First-principles data

Fe2Al3Si [#227] | r²SCAN | site magnetic moment (max.): 1.27 Bohr magnetons | Js: 0.00 T | absolute value of the spin polarization at EF: 0.0 % | energy of the lowest non-ferromagnetic order relative to the ferromagnetic state: -39 meV per magnetic atom